Crystal	Symmetry	Theory	Remark	Formation energy referenced to the P4/mmm phases of TaRh and TaAu [meV atom⁻¹]
Ta4Rh3Au	I4/mmm	SCAN	doubtful: it includes the strain energy of another functional's geometry	-5.635